First-principles data

BaCa4Rh2 in Ima2 by r2SCAN -> unit cell volume (Z = 4) 906.9 Å³
Ni2Cr3O8 in Cmc21 by PBE+U -> unit cell volume (Z = 4) 554.3 Å³
Pb2TiSiO6 in P4/mmm by r2SCAN -> unit cell volume (10 atoms) 112.6 Å³
FeReF7 in Pmmm by r²SCAN+U+rVV10 -> unit cell volume (Z = 1) 119.0 Å³, volume per atom 13.22 Å³